First-principles data

When ScPtGaGe in Amm2 is calculated with r²SCAN, the average interband ε₂ between 800 and 2500 nm is 29.
When LaCo<sub>2</sub> in P6/mmm is calculated with optPBE-vdW, the average DOS within approximately ±0.4 eV of the Fermi level is 1.090 states/eV per atom, the spin polarization P close to the Fermi level is -47.96 % and the largest atomic spin magnetic moment is 0.739 μ_B.
We ran r²SCAN on La<sub>2</sub>PdPtGe<sub>4</sub> in Amm2 and found that its free-carrier plasma energy without interband screening is 4.17 eV, its lowest bare plasma energy over all polarisations is 2.84 eV, its lowest bulk plasmon energy is 13.21 eV, its opaque-surface solar absorptance α<sub>sol</sub> is 44 %, its daylight transmittance of a 10 nm film is 29 % and its width of the hyperbolic region is 0.00 eV.
We ran r²SCAN on Ru2O5 in C2/c and found that its B<sub>0</sub> is 170 GPa.
When Tl<sub>3</sub>In<sub>5</sub>S<sub>4</sub> in P3m1 is calculated with HSE06, the heat of formation is -0.33 eV atom⁻¹.
When Ca2AgGa3Al4 in P-4m2 is calculated with r²SCAN, the resistivity × MFP, worst axis is 95.2 ×10⁻¹⁶ Ω m².
We ran GAM on V substituting for U in Ba2UZnO6 in Fm-3m (1 in 4) (remark: doubtful) and found that its total magnetic moment per cell is 0.999 μ_B.
We ran HSE06+SOC on mobile holes (h⁺) in RbLaW<sub>2</sub>O<sub>8</sub> in C2/m (remark: The holes are so heavy that they may hop rather than move in bands, which the calculation assumes) and found that its thermoelectric power at 300 K and a carrier density of 1e+18 cm⁻³ is 698 μV K⁻¹, its thermoelectric power at 300 K and a carrier density of 1e+19 cm⁻³ is 500 μV K⁻¹, its thermoelectric power at 300 K and a carrier density of 1e+20 cm⁻³ is 302 μV K⁻¹ and its thermoelectric power at 300 K and a carrier density of 1e+21 cm⁻³ is 105 μV K⁻¹.
When Ga<sub>2</sub>AlB<sub>3</sub>N<sub>2</sub>Sb<sub>4</sub> in Cm is calculated with r²SCAN, the B<sub>0</sub> is 83 GPa.
When Ba<sub>2</sub>SrCaPd in P4/mmm is calculated with r²SCAN, the main component V<sub>zz</sub> of the EFG tensor at Ba is -7.98 ×10²¹ V/m², the electric field gradient asymmetry η at the barium nucleus is 0.31, the unsigned quadrupole coupling constant (QCC) of Ba is 45.5 MHz, the highest-frequency Ba NQR line is 23.1 MHz, the main component V<sub>zz</sub> of the EFG tensor at Ca is -3.98 ×10²¹ V/m² and the electric field gradient asymmetry η at the calcium nucleus is 0.00.
When CaBiSe<sub>2</sub>F in P4/nmm is calculated with r2SCAN shifted to the HSE06 gap+SOC, the direct contribution to the absorption coefficient at 589 nm is 62 per μm and the ideal solar conversion efficiency of a 0.5 micron thick PV cell without phonon-assisted absorption is 12.4 %.
We ran r2SCAN+U on Sr3Co2IrO9 in C2 and found that its E<sub>hull</sub> is 20 meV/atom, its ρ<sub>calc</sub> is 6.58 g/cm³ and its E<sub>form</sub> (SOC) is -2.000 eV atom⁻¹.
When the La 3d5/2 core level of La2NiO4 in I4/mmm is calculated with HSE06, the electron binding energy with the valence band edge E<sub>v</sub> taken as zero is 827.03 eV.
When Ba2YScS5 in Cmc21 (at 300 K) is calculated with r2SCAN+rVV10, the median phonon group velocity (heat-carrying modes, κ<sub>max</sub> direction) is 1.7 km s⁻¹ and the median lifetime of the phonons responsible for heat conduction along the easiest heat-flow direction is 9.2 ps.
We ran r²SCAN on YSc<sub>3</sub>Fe<sub>8</sub> in R3m and found that its J<sub>s</sub> is 0.89 T and its Fermi-level spin polarization is -53 %.
When BaPd (111)/RuAl<sub>2</sub> (101) is calculated with r2SCAN+rVV10 with HSE06 band edges (remark: this method failed a lab check: a barrier's change between two metals on one substrate), the electron Schottky barrier is 0.848 eV and the hole Schottky barrier is -0.254 eV.
We ran r²SCAN on Zr<sub>3</sub>NiPtAuAl<sub>3</sub> in P-6 (remark: metallic, and in good metals electrons carry most of the heat) and found that its Pugh's ratio B/G is 2.31, its longitudinal wave speed c<sub>L</sub> is 5.30 km s⁻¹, its v<sub>t</sub> is 2.78 km s⁻¹, its Debye sound velocity v<sub>D</sub> is 3.11 km s⁻¹, its Debye temperature T<sub>D</sub> is 357 K and its theoretical minimum κ<sub>L</sub> is 0.90 W/m-K.
We ran r2SCAN+U on CsKWF6 in P-31c and found that its J<sub>s</sub> is 0.11 T.
We ran PBEsol+DMFT at 600 K with a fixed double counting on La6Co5GeC5 in Pmmm (double counting: fixed, bands: pbesol, kelvin: 600) and found that its magnetic-ion contribution to the states at the poorer edge of the DMFT gap (0 if there is no gap or a wide band sets it) is 0.00 %.
We ran r2SCAN+rVV10 on KMgI<sub>2</sub>Cl in P2<sub>1</sub>/m and found that its heat of formation is -1.65 eV atom⁻¹.
When Rb<sub>3</sub>TiBr<sub>7</sub> in Cm is calculated with r2SCAN+SOC, the valence-band spin splitting is 25 meV, the valence-band linear Rashba/Dresselhaus spin-splitting coefficient is 0.17 eV Å and the CB spin splitting is 0.00 meV.
When LuAl<sub>2</sub>Si<sub>2</sub> in P-3m1 ((0001) biaxial strain, ε = +0.8%) is calculated with r²SCAN, the softest optical mode frequency at q = 0 (negative if unstable) is 150.0 cm-1.
We ran HSE06 on the (001) face of Ba<sub>2</sub>P<sub>7</sub>Br in P2<sub>1</sub>/m (terminated by P over P and Ba, from the bulk band edges) and found that its conduction band minimum below the vacuum level is 2.68 eV.
We ran r²SCAN on Ti4Au2CN in P-3m1 and found that its bare plasma frequency ω<sub>pl</sub> is 3.03 eV, its root-mean-square Fermi velocity is 3.12 ×10⁵ m/s, its λ × ρ<sub>0</sub> is 17.6 ×10⁻¹⁶ Ω m², its smallest principal plasma frequency is 2.66 eV, its ħω_p (max) is 3.19 eV and its ρλ along the most favorable axis is 16.2 ×10⁻¹⁶ Ω m².
When Ca<sub>2</sub>GaBi<sub>4</sub> in I4/mmm is calculated with r2SCAN+rVV10, the C<sub>11</sub> is 90.2 GPa, the C<sub>12</sub> is 22.4 GPa, the C<sub>13</sub> is 27.8 GPa, the C<sub>33</sub> is 63.9 GPa, the C<sub>44</sub> is 17.9 GPa and the C<sub>66</sub> is 11.5 GPa.
When Sn<sub>3</sub>PbCl<sub>8</sub> in Cm is calculated with HSE06, the computed energy gap is 3.76 eV.
We ran r²SCAN on amorphous SiO2/largely crystalline HfO2 with an oxide layer of 75% Lu and 25% Ho (remark: a learned potential made the glass) and found that its threshold voltage shift ΔV<sub>th</sub> is -0.136 V, its added stack thickness Δt is 2.443 Å and its energy relative to the crystalline oxide, normalised per cation is 0.123 eV.
When K<sub>4</sub>TlF<sub>5</sub> in I4 is calculated with WC, the heat of formation is -2.48 eV atom⁻¹.
When NdMn6Ge6 in P6/mmm is calculated with r²SCAN, the main component V<sub>zz</sub> of the EFG tensor at Mn is -3.77 ×10²¹ V/m², the electric field gradient asymmetry η at the manganese nucleus is 0.70, the unsigned quadrupole coupling constant (QCC) of Mn is 30.1 MHz and the highest-frequency Mn NQR line is 8.37 MHz.
When CsLaMo2O8 in P-3m1 is calculated with r²SCAN, the effective hole mass parallel to the ab plane is 5.2 mₑ and the hole effective mass along the c axis is 7.1 mₑ.
We ran r2SCAN+rVV10 on the 4H SiC (0001)B/CaMg<sub>2</sub>N<sub>2</sub> (0001) interface, coincidence cell 2 and found that its work of separation (WoS) is 2.82 J/m², its shortest nearest-neighbour distance across the interface is 1.66 Å and its interface dipole potential is 1.24 eV.
When the AlAs (001)–Sb interface is calculated with r²SCAN, the interfacial energy γ is 0.737 J/m².